DFT results

Within r²SCAN, La0.44Ti0.26Ca0.24W0.06 glass (remark: a learned potential made the glass; the alloy has partly unmixed; this method failed its lab check) is found to have a total thermal conductivity κ_tot at 600 K of 8.22 W m-1 K-1.